Calculated properties

Calculations on Ba₂NbO₄ (I4/mmm) with LAK yield a cell volume V of 232.6 Å³ and a number of atoms in the cell of 14. Calculations on Sc₆O (P-31m) with r2SCAN+rVV10 yield a unit-cell volume (Z = 1) of 145.0 Å³. With GGA-PBEsol, we obtain for CdHgSSe (Pmm2) a unit cell volume of 106.8 Å³ and a number of formula units Z of 1. With r²SCAN, we obtain for AlGaV₂O₈ (Cm) a volume of the unit cell of 263.3 Å³ and a number of formula units Z of 2. With r²SCAN, we obtain for ScRhTe (F-43m) a volume of the conventional unit cell (12 atoms) of 247.9 Å³. Calculations on SnPtGe (F-43m) with r2SCAN+SOC yield a unit cell volume of 245.1 Å³ and a number of formula units Z of 4. With BEEF-vdW, we obtain for BiInO₃ (R3c) a unit cell volume (hexagonal axes, Z = 6) of 455.2 Å³ and a volume per atom of 15.17 Å³. Calculations on Ga₃AlSb₄ (P3m1) with GGA-PBEsol yield a conventional cell volume of 228.7 Å³ and a number of atoms in the cell of 8. With GGA-PBE, we obtain for CdHfO3 (R3c) a volume of the unit cell (hexagonal axes) of 388.3 Å³, a number of atoms in the cell of 30 and a volume per atom of 12.94 Å³. With LDA, we obtain for Mg₂LiNi (P4/mmm) a volume of the conventional unit cell (Z = 1) of 59.77 Å³. Calculations on Li₂CdSnS₃Se (Cm) with vdW-DF3-opt1 yield a cell volume of 367.0 Å³ and a number of atoms in the cell of 16. With GGA-PBE, we obtain for Sc3NiAl3Si2 (P-62m) a unit cell volume (9 atoms) of 149.6 Å³.